Calculated properties

Q: What does DFT (r2SCAN) give for Li2BaMg2Si2 (space group R-3m, rhombohedral) (remark: metallic, and in good metals electrons carry most of the heat)?
A: The B/G ratio is 1.21, the longitudinal wave speed c_L is 5.71 km/s, the shear sound velocity is 3.58 km/s, the v_m is 3.94 km/s, the Debye temperature θ_D is 416 K and the minimum lattice thermal conductivity κ_min is 0.90 W/m-K.

Q: What does vdW-DF2 give for Cs2HfF6 (space group P-3m1, trigonal) (remark: without LO-TO splitting)?
A: The highest phonon wavenumber at q = 0 (without LO–TO splitting) is 552 cm⁻¹.

Task: estimate the HSE06, with r2SCAN's spin-orbit correction result for Sr2PtI2 (space group P-3m1) (light: sun, lifetime: 1, gap: HSE06, bands: semilocal).
Answer: theoretical absorber band gap in the cell 1.80 eV

Q: What does r2SCAN+rVV10 give for NiTe (space group R-3m, rhombohedral)?
A: The DOS at E_F with SOC is 0.69 per eV per atom.

Task: estimate the PBE0 result for Rb4H4TeS3 (space group P1, triclinic) (on the lattice of K4H4TeS3).
Answer: theoretical band gap 2.87 eV

Task: estimate the DFT (r2SCAN) result for TiFeSi2 (space group Pbam, orthorhombic).
Answer: Néel temperature 218 K, mean-field transition temperature T_MF 550 K, Weiss temperature θ_W 313 K, bandwidth of spin-wave excitations 366 meV, spin-wave velocity along the fastest direction 26 km/s and lowest magnon propagation speed 18 km/s

Task: estimate the PBEsol+D3 result for NaLi3O4 (space group Cm) (remark: doubtful: the cell and its end members may not have kept one structure).
Answer: alloy formation enthalpy from the C2/m parent compounds LiO and NaO 58.83 meV/atom

Q: What does r2SCAN+U shifted to the HSE06 gap give for V3O5F (space group P-1, triclinic)?
A: The theoretical excess of the optical onset over the energy gap is 0.06 eV, the α_direct at λ = 589 nm is 23 per μm and the theoretical maximum power conversion efficiency of a 0.5 μm thick solar cell from direct absorption is 31.3 %.